Simulation summary

formula & space group & functional & volume of the conventional unit cell [Å³] & number of formula units Z \\
\hline
HfTiGe$_2$O$_8$ & Cm & PBE & 287.6 & 2 \\